Computed values

1. alpha-Al2O3 (R-3c, #167), nearest-neighbor O_i–C_Al pair: HSE06 (remark: the host may rearrange around C_Al–O_i(+3); the host may rearrange around O_i(+2)) binding energy (positive if they attract) (Fermi level at the valence band's top) 0.95 eV
2. SrBaSb3(201) slab (Pnna, #52): r2SCAN+rVV10 (remark: perhaps lowered by a distortion) surface energy 0.57 J/m²
3. Fe2B2O5(01-1) slab (P-1, #2), top layer O, then Fe: r2SCAN+U computed gap at face 2.45 eV
4. NiDy2As2 (P63/mmc, #194): r2SCAN with spin–orbit coupling (remark: The undoped crystal's own electrons and holes change the coefficient by 10 μV/K or more up to 10²¹ per cm³ at 300 K, up to 10²¹ at 600 K and up to 10²¹ at 900 K, and the second set's often at heavier doping and lower temperature too. Those values, of which some even have their sign reversed, hang on the overlap, and on giving electrons and holes the same relaxation time. r2SCAN can close a real gap. In the DFT code and without spin-orbit coupling, HSE06 gives these bands no gap) undoped conductivity over relaxation time (a, 300 K) 100 ×10¹⁸ per Ω m s, undoped conductivity over relaxation time (a, 600 K) 110 ×10¹⁸ per Ω m s, undoped conductivity over relaxation time (a, 900 K) 120 ×10¹⁸ per Ω m s, undoped conductivity over relaxation time (c, 300 K) 56 ×10¹⁸ per Ω m s, undoped conductivity over relaxation time (c, 600 K) 54 ×10¹⁸ per Ω m s, undoped conductivity over relaxation time (c, 900 K) 52 ×10¹⁸ per Ω m s